Computed values

Compound, Symmetry, Case, Functional, Remark, Result, measured
Ca4Rh4Si3, C2/c, -, r²SCAN, -, calcium 3d density of states at the Fermi energy per eV per calcium atom 0.25; rhodium 4d density of states at the Fermi energy per eV per rhodium atom 0.48; silicon 3p density of states at the Fermi energy per eV per silicon atom 0.56, -
L21 Co2NbSn (100), -, NbSn termination above 2 Co, r²SCAN, -, WF 3.86 eV, -
Mg2CdZnTe4, "Amm2, #38", "point defect Al_Cd, 1-in-4 replacement", r²SCAN, -, theoretical width of the largest electronic gap close to EF 1.860 eV; theoretical E_LUMO − E_HOMO 0.000 eV, -
MoO2Br2, "Cc, #9", -, HSE06+SOC, -, "ratio of electrical conductivity to relaxation time along the highest-conductivity axis at 900 K without doping 8.3e-05 ×10¹⁸ per Ω m s; electrical conductivity divided by relaxation time (undoped, second-best conducting axis, 900 K) 2.7e-05 ×10¹⁸ per Ω m s; relaxation-time-normalized conductivity at 900 K (undoped, third-highest principal value) 2e-05 ×10¹⁸ per Ω m s", -
La2MnSb4, "P-4m2, #115", -, r²SCAN+rVV10, -, magnitude of the Mn quadrupole coupling constant 12.6 MHz; Mn NQR frequency ν_NQR (highest line) 3.79 MHz, -
K2LiAlH6, "R-3m, #166", "point defect Li_Al, 3a (0, 0, 0)", r²SCAN with HSE06 band edges, further charges may be stable, E(2-/0) - E_VBM 2.47 eV; E_CBM - E(2-/0) 1.22 eV, -
ZrCuCd, "Cmcm, #63", -, r²SCAN, -, ρ_calc 8.06 g/cc; formation energy ΔEcp relative to the most competing phases 26 meV per atom; cohesive energy 3.71 eV atom⁻¹; total DOS at the Fermi energy 0.46 per eV per atom, -
GaMo4Te8, "F-43m, #216", -, HSE, -, theoretical electronic band gap 0.75 eV, -
CdTe, "P63/mmc, #194", -, GGA-PBEsol, -, Debye characteristic temperature from elastic data 139.1 K, "CdTe (cubic, F-43m): Debye temperature 162 K (300 K)"
Ba3ZnRu2O9, P63/mmc, -, r²SCAN, -, mean phonon frequency ⟨ω⟩ for Ba atoms 99 1/cm; mean phonon frequency ⟨ω⟩ for Zn atoms 166 1/cm; mean phonon frequency ⟨ω⟩ for Ru atoms 259 1/cm; mean phonon frequency ⟨ω⟩ for O atoms 385 1/cm, -
Cd3Ga2Ge3O12, Ia-3d, -, r²SCAN with independent particles and HSE06's gap, -, Abbe coefficient 38.0, -
GaSiAsS, "P3m1, #156", -, r²SCAN+rVV10, -, convex hull distance ΔE_hull 82 meV per atom; cohesive energy 3.92 eV atom⁻¹; ρ_calc 3.79 g/cc, -
Lu2MnS4, Fd-3m, "neutral S vacancy, S-rich", r²SCAN, -, E_form 4.98 eV, -
R8 Ge (01-12), -, -, r²SCAN, -, γ_surf 0.80 J/m^2, Ge (Fd-3m): surface energy 1.06 J/m² ({111} implied)
HfZr2Mn9, "P3m1, #156", -, r²SCAN, -, DOS at EF with SOC 0.71 per eV per atom; cohesive energy per atom with spin-orbit coupling (SOC) 3.95 eV atom⁻¹, -
Fe2P3O10Cl, "C2, #5", -, r²SCAN, -, maximum local magnetic moment 3.82 μ_B; Js 0.00 T; ferromagnetic stabilization energy relative to the lowest competing magnetic order -32 meV per magnetic atom, -